{"compound": "double perovskite DySr2SbO6", "method": "r2SCAN", "highest polar longitudinal frequency [cm-1]": 716}
{"compound": "parafransoletite (Ca3Be2(HPO4)2(PO4)2·4H2O)", "method": "r2SCAN", "highest polar longitudinal frequency [cm-1]": 3514}
{"compound": "strontium yttrium scandium telluride SrYScTe4", "space_group": "#10", "method": "r2SCAN and r2SCAN+rVV10", "highest polar longitudinal frequency [cm-1]": 242}
{"compound": "CaSiTeO6", "space_group": "#149", "method": "r2SCAN", "highest polar longitudinal frequency [cm-1]": 827}